SrZr(BO$_{3}$)$_{2}$ (R-3), for T = 300 K / r²SCAN / frequency below which heat is carried (50%): 63 cm-1 / frequency below which heat is carried (90%): 177 cm-1
CaTi2O5 (Pbam), at 300 K / r²SCAN / frequency below which heat is carried (50%): 75 cm-1 / frequency below which heat is carried (90%): 306 cm-1
NiSn(PO4)2 (P21/m), at 300 K / r2SCAN+U / frequency below which heat is carried (50%): 58 cm-1 / frequency below which heat is carried (90%): 126 cm-1
PdPtF$_{6}$ (P2$_{1}$/c), for T = 300 K / r²SCAN / frequency below which heat is carried (50%): 49 cm-1 / frequency below which heat is carried (90%): 93 cm-1
PdCuAsO (P4/nmm), for T = 300 K / r²SCAN / frequency below which heat is carried (50%): 59 cm-1 / frequency below which heat is carried (90%): 218 cm-1
Ca$_{6}$Sn$_{2}$Ge (P-62m), for T = 300 K / r²SCAN / frequency below which heat is carried (50%): 43 cm-1 / frequency below which heat is carried (90%): 116 cm-1
spinel ZnCr2S4 (Fd-3m), at 300 K / r²SCAN / frequency below which heat is carried (50%): 58 cm-1 / frequency below which heat is carried (90%): 153 cm-1
GdMoO$_{4}$Cl (C2/m), for T = 300 K / r²SCAN / frequency below which heat is carried (50%): 43 cm-1 / frequency below which heat is carried (90%): 184 cm-1
Cs$_{4}$Pa$_{3}$O$_{10}$ (I4/mmm), for T = 300 K / r²SCAN / frequency below which heat is carried (50%): 58 cm-1 / frequency below which heat is carried (90%): 260 cm-1
RbLaO$_{2}$ (R-3m), for T = 300 K / r²SCAN / frequency below which heat is carried (50%): 78 cm-1 / frequency below which heat is carried (90%): 161 cm-1
kotoite-type Cd$_{3}$(BO$_{3}$)$_{2}$, for T = 600 K / r²SCAN / frequency below which heat is carried (50%): 47 cm-1 / frequency below which heat is carried (90%): 217 cm-1
InSiS3 (C2/m), at 300 K / r2SCAN+rVV10 / frequency below which heat is carried (50%): 66 cm-1 / frequency below which heat is carried (90%): 242 cm-1
La$_{2}$NiPtO$_{6}$ (P2$_{1}$/c), for T = 600 K / r2SCAN+U / frequency below which heat is carried (50%): 52 cm-1 / frequency below which heat is carried (90%): 152 cm-1
SnGaBa<sub>2</sub>P (P2<sub>1</sub>/m), at 600 K / r2SCAN+rVV10 / frequency below which heat is carried (50%): 37 cm-1 / frequency below which heat is carried (90%): 77 cm-1
Ba$_{2}$CrS$_{3}$ (Pnma), for T = 300 K / r2SCAN+rVV10 / frequency below which heat is carried (50%): 40 cm-1 / frequency below which heat is carried (90%): 113 cm-1
Zn$_{2}$GaCr$_{3}$Se$_{8}$ (R-3m), for T = 600 K / r²SCAN / frequency below which heat is carried (50%): 41 cm-1 / frequency below which heat is carried (90%): 114 cm-1
AgMg$_{2}$F$_{5}$ (Cmcm), for T = 300 K / r²SCAN / frequency below which heat is carried (50%): 48 cm-1 / frequency below which heat is carried (90%): 300 cm-1
ZrSe2 (R-3m), at 600 K / r2SCAN+rVV10 / frequency below which heat is carried (50%): 40 cm-1 / frequency below which heat is carried (90%): 120 cm-1
NiAs-type ScTe, for T = 600 K / r2SCAN+rVV10 / frequency below which heat is carried (50%): 63 cm-1 / frequency below which heat is carried (90%): 111 cm-1
Li$_{4}$Sr$_{3}$Si$_{2}$N$_{6}$ (C2/m), for T = 300 K / r²SCAN / frequency below which heat is carried (50%): 78 cm-1 / frequency below which heat is carried (90%): 350 cm-1
triclinic perovskite BiNiO$_{3}$, for T = 300 K / r2SCAN+U / frequency below which heat is carried (50%): 42 cm-1 / frequency below which heat is carried (90%): 171 cm-1
B-Nb2O5 (C2/c), at 300 K / r²SCAN / frequency below which heat is carried (50%): 73 cm-1 / frequency below which heat is carried (90%): 259 cm-1
KZnCO<sub>3</sub>F (#188), at 300 K / r²SCAN / frequency below which heat is carried (50%): 60 cm-1 / frequency below which heat is carried (90%): 204 cm-1
alpha-LiSiON, for T = 300 K / r²SCAN / frequency below which heat is carried (50%): 118 cm-1 / frequency below which heat is carried (90%): 327 cm-1